DFT results

triclinic iron tetranitride (FeN₄) [P1̄] / HSE06 / magnetic moment 0.00 μB/formula unit
monoclinic Au₂Pd₅ [C2/c] / r²SCAN / total magnetic moment 1.28 μB/formula unit
KLiMnSe2 [I-4m2] / r²SCAN / total magnetic moment 0.00 μB per formula unit
Y6RuSe5 [C2/m] / r²SCAN / net moment 0.00 μB/formula unit
tetragonal Mg₂SrGe₂ [I4/mmm] / r²SCAN / magnetic moment 0.00 μB/formula unit
triclinic (C₄H₄N₂)(C₂I₂) [P1̄] / r2SCAN+rVV10 / magnetic moment 0.00 μB/formula unit
Heusler MnNi₂Sb [Fm3̄m] / r²SCAN / total moment μ_tot 4.20 μB per formula unit
hexagonal GdCsTe₂ [P6₃/mmc] / HSE06 (remark: other calculations of this phase find no net moment) / total spin moment 7.0 μB per formula unit
monoclinic Bi₁₁Sr₈PO₃₈ [P2] / r2SCANh / total magnetic moment 0.00 μB/formula unit
Cu2ZnSiTeS3 [P1] / r2SCAN+rVV10 / net magnetic moment 0.00 μB per formula unit
FeSbSe [P21/c] / r2SCAN+rVV10 / magnetic moment per formula unit 0.00 μB
tetragonal MoAu₄O₅ [I4̄] / r2SCAN+U / net moment 0.00 μB/formula unit
Ga2B3 [P1] / r²SCAN / net moment 0.00 μB/formula unit
monoclinic Pd₂Co₆Fe [C2/m] / PBEsol (remark: another spin order may be lower) / net moment per formula unit 13.38 μB
Rb2MnBr4 [I4/mmm] / LDA (remark: not the ground state) / total spin moment 4.98 μB/formula unit
monoclinic AgCuCr₂SbS₆ [C2] / r2SCAN+rVV10 (remark: another spin order may be lower) / total spin moment per formula unit 5.00 μB